{"compound": "GeHfO4", "space_group": "Cmmm", "method": "WC", "cell volume V (Z = 2) [Å³]": 133.5}
{"compound": "Ta2Se5", "space_group": "Cmmm", "method": "PBEsol", "cell volume V (14 atoms) [Å³]": 386.2}
{"compound": "Sn7C", "space_group": "P-43m", "method": "r2SCAN-L", "volume of the conventional unit cell [Å³]": 241.1, "number of atoms in the cell": 8}
{"compound": "CaPdTe", "space_group": "P-6m2", "method": "AM05+SOC", "unit cell volume (3 atoms) [Å³]": 71.45}
{"compound": "RbCrTiV2O8", "space_group": "Cm", "method": "r2SCAN", "volume of the unit cell (Z = 2) [Å³]": 296.4}
{"compound": "SrIn2Sn3", "space_group": "C2/c", "method": "r2SCAN", "volume of the conventional unit cell [Å³]": 683.3, "number of atoms in the cell": 24, "volume per atom [Å³]": 28.47}
{"compound": "ordered RbI0.25Br0.75", "space_group": "Pm-3m", "method": "PBEsol", "cell volume [Å³]": 339.5, "number of atoms in the cell": 8}
{"compound": "Au2PdIn", "space_group": "Pmmm", "method": "PBEsol", "conventional cell volume [Å³]": 67.97, "number of formula units Z": 1}